First-principles data

Compound & Symmetry & Case & Functional & Remark & Result \\
\hline
LaY3Pd4O10 & Pm & - & DFT (r2SCAN) & - & lowest zone-centre optic mode frequency (negative when imaginary) 103.9 cm^-1; average ε∞ 6.552; long-wavelength refractive index n∞ averaged over polarisation directions 2.560 \\
trirutile CoSb2O6 & - & - & HSEsol & - & ΔEf -1.55 eV per atom \\
Y4Cu3Al & Pmm2 & - & DFT (r2SCAN) & - & mean atoms-in-molecules (AIM) basin volume for Y 18.3 Å3; mean atoms-in-molecules (AIM) basin volume for Cu 26.2 Å3; mean atoms-in-molecules (AIM) basin volume for Al 27.9 Å3 \\
CsKZn2P2 & P-3m1 & - & PET-OMat-S (machine-learned potential) & - & ΔEf -0.44 eV per atom \\
SrBiCuOSe2 & P21/m & at 300 K & DFT (r2SCAN) & - & median mean free path of heat-carrying phonons 12 nm; v_median of heat-carrying phonons 1.8 km s⁻¹; median relaxation time of heat-carrying phonons 5.9 ps \\
Cu3Si2Bi3 & P1 & - & r2SCAN+rVV10 & - & crystal density 8.34 g/cc; energy above the lowest-energy combination of other phases 57 meV per atom; cohesive energy Ec 3.69 eV per atom; DOS at EF 0.20 per eV per atom \\
kesterite Cu2ZnGeS4 & - & - & r2SCAN+SOC & The undoped crystal's own electrons and holes change the coefficient by 10 μV/K or more up to 10¹⁸ per cm³ at 900 K, and the second set's often at heavier doping and lower temperature too. Those values hang on the gap, and on giving electrons and holes the same relaxation time. r2SCAN usually makes a gap too narrow. HSE06 gives these bands a gap of 1.91 eV & number density of carriers of each sign without doping at 600 K 2.4e+15 per cm³; number density of carriers of each sign without doping at 900 K 1.8e+17 per cm³ \\
chalcopyrite BeGeN2 & - & - & DFT (r2SCAN) & - & NLO coefficient d_powder 3.35 pm/V; d_max for E(2ω) ∥ E(ω) 4.58 pm/V; nonlinear optical Miller delta δM 0.055 pm/V \\
MgGa5O8 & F-43m & - & DFT (r2SCAN) & - & spectral width of the transparent region above the lowest plasmon frequency 0.12 eV; spectral width of the hyperbolic region 0.00 eV; metric chroma (C*) 36; CIE L* 30; a* (CIE 1976 L*a*b*) 34; b* (yellowness/blueness) 13 \\
K2AuP & Cmcm & interstitial K & hybrid DFT (HSE06) & - & (+/0) CTL above the VBM 1.46 eV; (+/0) CTL below the CBM 0.04 eV \\
Ga2S3 & I4_1md & 600 K & r2SCAN+rVV10 & - & median mean free path of heat-carrying phonons 45 nm; v_median of heat-carrying phonons 2.4 km s⁻¹; median relaxation time of heat-carrying phonons 19 ps \\
La3Pb4 & Immm & - & DFT (r2SCAN) & - & mean density of states in a window of roughly ±0.2 eV centred on EF 0.631 states/eV per atom \\
Mg6SeS5 & C2/m & Al on Mg's site, site 8j at 0.24 0.33 0.75 & r2SCAN with HSE06 band edges & - & emission linewidth at 300 K for hole capture by the 0 charge state 0.45 eV \\
Ca2ZnN & Cmcm & - & DFT (r2SCAN) & - & current spin polarization (I_maj − I_min)/(I_maj + I_min) 0.00 %; ωp,min over all directions 0.58 eV; maximum plasma frequency over all directions 4.26 eV; ρλ figure of merit 26.4 10⁻¹⁶ Ω m²; product of bulk resistivity and mean free path along the most favourable axis 17.8 10⁻¹⁶ Ω m²; resistivity times electron mean free path along the axis where the product is largest 430.1 10⁻¹⁶ Ω m² \\
LuMoO4Br & P-1 & +1.6% [001] uniaxial strain & DFT (PBEsol) & - & lowest zone-centre optic mode frequency (negative when imaginary) 49.57 cm^-1 \\
beta1-Cu3Al & Fm-3m & - & DFT (r2SCAN) & - & DOS at EF 0.26 per eV per atom \\
ZnInGaO4 & R3m & B atom occupying a Zn lattice site, optimal growth conditions for forming the defect & r2SCAN with HSE06 band edges & further charges may be stable & E_f(q = +1, EF = E_VBM) -1.31 eV; E_f(q = 0, EF = E_VBM) 1.67 eV \\
post-perovskite MgGeO3 & Cmcm & interstitial S & r2SCAN, against HSE06's band edges & - & donor level below the CBM 2.28 eV; deepest defect transition level, from the nearer of the VBM and CBM 2.36 eV \\
TlCdInBr6 & - & (11-20) surface slab, thickness t ≈ 10 Å & hybrid DFT (HSE06) & - & electron affinity 3.75 eV \\
In2PBi & I-42d & at the lattice parameters of In2AsBi & DFT (r2SCAN) & - & lowest zone-centre optic mode frequency (negative when imaginary) 40.03 cm^-1 \\
TaNi2Pd & I4/mmm & - & DFT (r2SCAN) & - & lightness (L*) 79; a* 2; CIELAB b* (+ yellow, − blue) -2; C* value in CIELAB color space 3 \\
AcPdIn & Pnma & (210) facet & RPBE & - & C adsorption energy (RPBE) 3.38 eV; E_ads of CH3 (RPBE) 0.72 eV; RPBE adsorption energy of C relative to that of CH3 2.66 eV \\
Ca2Zr2N5 & P4/mmm & - & SG4 & - & ΔEf -0.76 eV per atom \\
powellite (CaMoO4) & - & (001) facet & r2SCAN+rVV10 & - & surface ionization potential 7.72 eV \\